Calculated properties

crystal	symmetry	case	method	remark	unrelaxed formation energy E_f [eV]	total magnetic moment change ΔM [μ_B]
AlBiO3	R3m	neutral V(O), in the oxygen-rich limit	DFT-r2SCAN	Another defect let the crystal relax to a form that is 3 meV per atom lower, so the crystal is unstable at 0 K, and these numbers are for the undistorted form	5.77	0.0